LaCuS2 (space group P21/c)
functional: r²SCAN
mean Bader charge (La): 1.89 e
mean Bader charge (Cu): 0.45 e
mean Bader charge (S): -1.17 e

LaAg2Cd (space group Fm-3m)
functional: r²SCAN
density: 8.30 g/cm³
energy above competing phases: 44 meV/atom
cohesive energy: 2.95 eV/atom
states at Fermi level: 1.09 per eV per atom

Li₃MgGe₅ (space group Amm2, #38)
functional: r²SCAN
width of the hyperbolic range of photon energy: 0.00 eV
chroma C*: 3
lightness L*: 93
redness a*: 0.00
yellowness b*: 3
least plasma energy over polarisations: 3.31 eV

interstitial Cl at the C49-TiSi₂(131)/Si(111) interface, 0.65×10¹⁴ cm⁻²
functional: r²SCAN
remark: another sort of site lies lower; an idealized interface; this method failed its lab check
segregation energy (from the interior of Si): -2.06 eV
segregation energy (from the interior of C49-TiSi2): -5.28 eV
shift of the electron barrier (doped less clean): -0.19 eV

Sm₂CoMnO₆ (space group P2₁/c, #14)
functional: r2SCAN+U
mean electron mass: 2.00 electron masses

half-Heusler LaPdBi
functional: HSE
calculated least direct gap: 0.85 eV

Ag₂Bi₂S₃Cl₂ (space group P1̄, #2)
functional: r²SCAN
electrons per atom (filled shells, Ag 4d): 9.8
band centre from the valence band top (filled shells, Ag 4d): -3.01 eV
electrons per atom (filled shells, Bi 6s): 1.9
band centre from the valence band top (filled shells, Bi 6s): -10.19 eV
electrons per atom (filled shells, Bi 6p): 2.1
electrons per atom (filled shells, S 3p): 4.7

RbYS₂ (space group R3̄m, #166), P-on-S substitution, in the growth environment that most promotes this defect
functional: r2SCAN+rVV10 with HSE06 band edges
formation energy with Fermi level in mid gap: 1.35 eV

ZrPt₂S₆ (space group C2/m, #12), uniaxial strain ε = -1% along [010]
functional: PET-OMAD-S+D3(BJ) (machine-learned potential)
remark: doubtful: it relaxed to a cell whose proportions differ from the given one's by over 8%
energy relative to the unstrained cell: 0.806 meV/atom
uniaxial stress, positive in tension: -1.422 GPa

cubic ScSe(100)/L12 VIr₃(100) stack
functional: r2SCAN+rVV10
work of separation: 3.25 J/m²
shortest distance across: 2.43 Å
contact potential: -2.16 eV

HfRh on GaN(10-10)
functional: r²SCAN
interface energy: -0.23 J/m²

Ni₃V₂Se₈ (space group Pbam, #55)
functional: HSE
calculated least direct gap: 0.80 eV
calculated band gap with spin-orbit coupling: 0.61 eV

Ba₂GaTaO₆ (space group Fm3̄m, #225), p-type carriers
functional: r2SCAN + spin-orbit coupling
highest power factor over relaxation time (300 K): 36 ×10¹⁰ W/(m K² s)
highest power factor over relaxation time (600 K): 62 ×10¹⁰ W/(m K² s)
highest power factor over relaxation time (900 K): 75 ×10¹⁰ W/(m K² s)

RbLaSi(CN2)4 (space group I-4)
functional: r²SCAN
vibrational free energy (50 K): 108 meV/atom
vibrational free energy (100 K): 105 meV/atom
vibrational free energy (200 K): 93 meV/atom
vibrational free energy (298 K): 73 meV/atom
vibrational free energy (600 K): -16 meV/atom
vibrational free energy (1000 K): -183 meV/atom

La₂MgTe₄ (space group I4̄2d, #122)
functional: r2SCAN+rVV10
energy above hull: 87 meV/atom
cohesive energy: 4.45 eV/atom
density: 6.14 g/cm³
formation energy with spin-orbit coupling: -1.546 eV/atom

Ba₂H₃I (space group P3̄m1, #164)
functional: r²SCAN
distance to the next valence band: 2.10 eV

Mn₃Si (space group Fm3̄m, #225)
functional: r²SCAN
net moment: 0.2 μB per atom

Fd-3m Gd2Sn2O7(110) on Fm-3m CaF2(110)
functional: r2SCAN+rVV10 with HSE06 band edges
remark: 4f levels left out
valence offset (film less substrate): 2.32 eV
conduction offset (film less substrate): -2.61 eV

Li₈SnO₆ (space group R3̄, #148), T = 300 K
functional: r²SCAN
lattice thermal conductivity (a): 5.1 W/(m K)
lattice thermal conductivity (b): 5.1 W/(m K)
lattice thermal conductivity (c): 6.0 W/(m K)

Sn₂SO₃ (space group R3̄m, #166)
functional: MACE-MPA-0 (machine-learned potential)
transverse speed of sound in a polycrystal: 2.567 km/s
elastic Debye temperature: 330.4 K

CaCu₃Fe₂Sb₂O₁₂ (space group Pn3̄, #201), T = 300 K
functional: r2SCAN+U
frequency below which heat is carried in 100 nm grains (50%): 86 cm-1
frequency below which heat is carried in 100 nm grains (90%): 207 cm-1

Sr₃Al₂TaO₉ (space group P3̄m1, #164)
functional: r²SCAN
plasma frequency: 1.53 eV
rms Fermi velocity: 2.23 ×10⁵ m/s
resistivity times mean free path: 47.7 ×10⁻¹⁶ Ω m²
lowest plasma frequency: 0.27 eV
highest plasma frequency: 1.86 eV
resistivity times mean free path along best axis: 32.1 ×10⁻¹⁶ Ω m²

ordered Cd₀.₅Zn₀.₅Se (space group P3m1, #156), (101̄2) face, top layer a half-occupied layer of Zn, then CdSe, from the bulk band edges
functional: r2SCAN+rVV10
surface electron affinity: 4.5 eV

Ti₄InN (space group Cmcm, #63), (010) face, top layer a half-occupied layer of Ti, then TiInN
functional: r²SCAN
work function: 3.2 eV